According to r2SCAN meta-GGA, Sr2CaO3 [Fddd] has a rms displacement at 298 K (O, a) of 0.085 Å, a rms displacement at 298 K (O, b) of 0.085 Å and a rms displacement at 298 K (O, c) of 0.085 Å. According to r²SCAN+U, Mn₂Si₂O₇ [C2/m] has a field gradient Vzz (Mn) of 1.60 ×10²¹ V/m², a field gradient's asymmetry (Mn) of 0.20, a quadrupole coupling size (Mn) of 12.8 MHz, a highest NQR line (Mn) of 3.80 MHz, a field gradient Vzz (Si) of 2.12 ×10²¹ V/m² and a field gradient's asymmetry (Si) of 0.16. At the r²SCAN + spin-orbit coupling level, Na₂Pd(SeO₃)₂ [C2/m] shows a valence split off energy of 0.26 eV, a valence spin splitting of 0.00 meV, a valence spin splitting coefficient α of 0.00 eV Å, a conduction spin splitting of 0.00 meV and a conduction spin splitting coefficient α of 0.00 eV Å. According to r2SCAN meta-GGA, Sc₁₀RuPd₃ [P6₃/mmc] has a magnetic moment of 0.06 μB per atom. According to r²SCAN+U, Tl₄AcNp₃O₁₂ [C2/m] has a magnetic moment of 0.00 μB per atom. According to r2SCAN meta-GGA, Ni₃AuZn₂ [P4/mmm] has a resistivity times mean free path along worst axis of 11.6 ×10⁻¹⁶ Ω m². At the r²SCAN with HSE06 band edges level, germanium-site antimony in magnesium metagermanate ilmenite (in the growth that favours it most) shows a formation energy with Fermi level at valence band top (charge +1) of -2.79 eV and a formation energy with Fermi level at valence band top (charge -1) of 7.44 eV. According to HSE06 hybrid DFT, KNbO3 [Amm2] (remark: doubtful) has a hole mass (harmonic mean over directions) of 1.529 m_e. According to r2SCAN meta-GGA, WRh6Pt2 [C2/m] has a mean interband ε2 from 800 to 2500 nm of 103. According to r2SCAN meta-GGA, BeO [F-43m] has an elastic constant (C11) of 364 GPa, an elastic constant (C12) of 157 GPa and an elastic constant (C44) of 227 GPa. According to r²SCAN+U shifted to the HSE06 gap, double perovskite La₂NiPtO₆ has a refractive index at long wavelengths of 2.30, an electronic permittivity of 5.31, a refractive index at 589 nm of 2.39, a birefringence at long wavelengths of 0.022, a birefringence at 589 nm of 0.024 and a Abbe number of 21. According to optB88-vdW, a neutral hafnium monovacancy in Hf₆NO [R-3] (32-atom cell, from the pure elements) (remark: doubtful: it includes the strain energy of another functional's geometry) has a formation energy of 3.39 eV.